Calculated properties

Formula, Functional, Absolute value of eQV_zz/h at the oxygen nucleus [MHz], O NQR frequency ν_NQR (highest line) [MHz]
corundum-type Co2O3, r2SCAN+U, 3.60, 1.07